Computed values

crystal	space group	theory	result
Zr2Nb2CN3	Cmmm	PET-OMat-S (machine-learned potential)	unit cell volume (Z = 2) 188.6 Å³; volume per atom 11.79 Å³
Sc3AuO6	P-1	DFT-PBEsol	unit cell volume 113.0 Å³; number of formula units Z 1
Sr2ZrHfO6	I4/m	PET-OMat-S (machine-learned potential)	unit cell volume (20 atoms) 280.9 Å³; volume per atom 14.04 Å³
La2NiIr2	Cmce	DFT-r2SCAN	unit cell volume (20 atoms) 418.0 Å³; volume per atom 20.90 Å³
NbW3	Immm	LAK	unit cell volume 134.5 Å³; number of atoms in the cell 8; volume per atom 16.81 Å³
HgZn4S3Se2	Cm	DFT-PBEsol	unit cell volume (20 atoms) 432.0 Å³; volume per atom 21.60 Å³
Sn2VReS8	Imm2	rVV10	unit cell volume 490.0 Å³; number of atoms in the cell 24
Mg12Zn3MoTe16	I-42m	r2SCAN+rVV10	unit cell volume 2067 Å³; number of formula units Z 2
BaSbO2Cl	Cmcm	DFT-PBE	unit cell volume 435.6 Å³; number of formula units Z 4; volume per atom 21.78 Å³
CuScNb7TcO21	P1	DFT-r2SCAN	unit cell volume (Z = 1) 344.7 Å³
Sr2FeRhO6	I4/mmm	r2SCAN+U	unit cell volume (40 atoms) 483.2 Å³
Ba2VN3	Cc	r2SCAN+rVV10	unit cell volume (24 atoms) 433.9 Å³
Hg3WO6	P-1	r2SCAN+rVV10	unit cell volume (Z = 2) 296.6 Å³; volume per atom 14.83 Å³
In4Al2AsP5	P3m1	DFT-PBEsol	unit cell volume (Z = 1) 288.8 Å³
Ba2ScPaO6	Fm-3m	DFT-PBE	unit cell volume 638.0 Å³; number of formula units Z 4
MgCdCo2Te4	I-4m2	DFT-PBEsol	unit cell volume 350.3 Å³; number of formula units Z 2; volume per atom 21.90 Å³
MnMo2O7	C2/c	DFT-r2SCAN	unit cell volume (Z = 4) 636.0 Å³
C49 TiSi2	-	r2SCAN-L	unit cell volume 171.2 Å³; number of formula units Z 4; volume per atom 14.27 Å³
ScSCl	P3m1	rev-vdW-DF2	unit cell volume 69.03 Å³; number of atoms in the cell 3
Lu2BiTe	C2/m	r2SCAN+D3(BJ)-ATM	unit cell volume 225.6 Å³; number of formula units Z 2
CsInBr3	Fm-3m	DFT-PBEsol	unit cell volume 1470 Å³; number of atoms in the cell 40
Ti3As4	Pnma	PET-OMat-S (machine-learned potential)	unit cell volume 520.5 Å³; number of atoms in the cell 28; volume per atom 18.59 Å³
WAl5	P6_322	DFT-r2SCAN	unit cell volume (Z = 2) 180.9 Å³
LiFe(PO4)(OH)	P-1	DFT-r2SCAN	unit cell volume 174.8 Å³; number of formula units Z 2
CuPt-ordered InGaSb2	-	WC	unit cell volume (hexagonal axes) 386.1 Å³; number of formula units Z 3; volume per atom 32.18 Å³
K2NaTiF6	Fm-3m	DFT-r2SCAN	unit cell volume (40 atoms) 583.2 Å³
ordered Sn0.25Ge0.75	Imm2	DFT-PBEsol	unit cell volume 410.0 Å³; number of atoms in the cell 16
Ta2V2CN3	P3m1	PET-OMat-S (machine-learned potential)	unit cell volume 98.71 Å³; number of formula units Z 1
InAs	I4/m	DFT-r2SCAN	unit cell volume (16 atoms) 377.3 Å³
HfTaSe4	C2/m	r2SCAN+rVV10	unit cell volume 281.9 Å³; number of formula units Z 2
Na4AuBr2Cl	P2/m	DFT-r2SCAN	unit cell volume (8 atoms) 203.4 Å³; volume per atom 25.42 Å³
Y2IrSi3	Fmmm	DFT-r2SCAN	unit cell volume 930.2 Å³; number of formula units Z 8